{"formula": "iron aluminum germanide FeAl6Ge2", "sg": "P-62m", "xc": "PBEsol+DMFT", "Sommerfeld coefficient γ [mJ/(mol K²)]": 6.588}
{"formula": "silver copper bromide Ag3CuBr8", "sg": "R-3m", "case": "at p = 4 GPa", "xc": "PBEsol+DMFT", "Sommerfeld coefficient γ [mJ/(mol K²)]": 11.86}
{"formula": "ZrV2S4Se2", "sg": "P-3m1", "case": "under biaxial strain of -2.25% in the (0001) plane, other dimensions fixed", "xc": "PBEsol+DMFT", "Sommerfeld coefficient γ [mJ/(mol K²)]": 39.465}
{"formula": "LaNi2C4", "sg": "I41/amd", "xc": "PBEsol+DMFT", "Sommerfeld coefficient γ [mJ/(mol K²)]": 4.928}
{"formula": "Ca-Co-Sn compound CaCo2Sn2", "sg": "I4/mmm", "case": "(101)-oriented surface, 3.9 Å thick", "xc": "PBEsol+DMFT", "Sommerfeld coefficient γ [mJ/(mol K²)]": 38.140}
{"formula": "L12 VPd3", "case": "(111) plane strained biaxially by +0.8%", "xc": "PBEsol+DMFT", "remark": "not the ground state", "Sommerfeld coefficient γ [mJ/(mol K²)]": 74.48}
{"formula": "MgZrIrCo", "sg": "P4/nmm", "xc": "PBEsol+DMFT", "Sommerfeld coefficient γ [mJ/(mol K²)]": 8.276}
{"formula": "Ta-W-Co compound Ta2W3Co4", "sg": "P-3m1", "xc": "PBEsol+DMFT", "Sommerfeld coefficient γ [mJ/(mol K²)]": 68.508}
{"formula": "Co-Pt-Ni compound Co3PtNi2", "sg": "I41/amd", "case": "(001) plane strained biaxially by -1.2%", "xc": "PBEsol+DMFT", "Sommerfeld coefficient γ [mJ/(mol K²)]": 114.78}
{"formula": "Zr3PtNiZnAl3", "sg": "P-6", "xc": "PBEsol+DMFT", "Sommerfeld coefficient γ [mJ/(mol K²)]": 10.773}
{"formula": "MnS2", "sg": "Pa-3", "xc": "PBEsol+DMFT", "Sommerfeld coefficient γ [mJ/(mol K²)]": 49.74}
{"formula": "scandium copper oxide Sc2CuO4", "sg": "I4/mmm", "xc": "PBEsol+DMFT", "Sommerfeld coefficient γ [mJ/(mol K²)]": 3.619}
{"formula": "Au3CoIn2", "sg": "P3m1", "xc": "PBEsol+DMFT", "Sommerfeld coefficient γ [mJ/(mol K²)]": 34.680}
{"formula": "PdIn2Br4Cl2", "sg": "I4/mmm", "case": "[001] axis strained uniaxially by -1.5%", "xc": "PBEsol+DMFT", "Sommerfeld coefficient γ [mJ/(mol K²)]": 2.529}
{"formula": "Rh2Ni", "sg": "C2/m", "xc": "PBEsol+DMFT", "Sommerfeld coefficient γ [mJ/(mol K²)]": 25.422}
{"formula": "HfMoP", "sg": "P-62m", "case": "on the lattice of HfTiP", "xc": "PBEsol+DMFT", "Sommerfeld coefficient γ [mJ/(mol K²)]": 2.892}
{"formula": "Co-Zn compound Co4Zn", "sg": "I4/m", "case": "(110)-oriented surface, 11.8 Å thick", "xc": "PBEsol+DMFT", "Sommerfeld coefficient γ [mJ/(mol K²)]": 117.85}
{"formula": "Ni-Pt-Cu compound NiPt7Cu", "sg": "Imm2", "xc": "PBEsol+DMFT", "Sommerfeld coefficient γ [mJ/(mol K²)]": 43.821}
{"formula": "L21 TiFe2Ga", "xc": "PBEsol+DMFT", "Sommerfeld coefficient γ [mJ/(mol K²)]": 22.740}
{"formula": "Nb3Ge2", "sg": "P4/mbm", "xc": "PBEsol+DMFT", "Sommerfeld coefficient γ [mJ/(mol K²)]": 8.600}
{"formula": "TaNbSi2P2", "sg": "P4mm", "xc": "PBEsol+DMFT", "Sommerfeld coefficient γ [mJ/(mol K²)]": 3.012}
{"formula": "Ta-Mo compound Ta2Mo", "sg": "C2/m", "xc": "PBEsol+DMFT", "Sommerfeld coefficient γ [mJ/(mol K²)]": 6.045}
{"formula": "Ni-Cu-Al compound NiCu3Al", "sg": "R3m", "xc": "PBEsol+DMFT", "Sommerfeld coefficient γ [mJ/(mol K²)]": 10.190}
{"formula": "nickel nitride Ni4N3", "sg": "I4/mmm", "case": "in the unit cell of Mn4N3", "xc": "PBEsol+DMFT", "Sommerfeld coefficient γ [mJ/(mol K²)]": 15.876}